First-principles data

FeCoNi₂ [Pmmm, orthorhombic] | DFT (PBEsol) | volume of the conventional unit cell: 42.33 Å³ | number of atoms in the cell: 4
PtAl₇ [Fmmm, orthorhombic] | EAM (force field) | unit cell volume (Z = 4): 505.5 Å³